Computed values

According to HSE06, AuCu (space group Pm$\bar{3}$m) has a computed VBM–CBM gap of 0.0 eV.
According to r2SCAN, Sm2OSeF2 (space group P63/m) has a phonon cut-off frequency ν$_{max}$ of 532 cm⁻¹, an average phonon frequency ⟨ω⟩ of 233 cm⁻¹, a first-moment Debye temperature of 448 K, a max. phononic bandgap width of 10 cm⁻¹, a zero-point energy correction of 43.4 meV atom⁻¹ and a c$_V$(298 K) of 0.305 kJ/(kg K).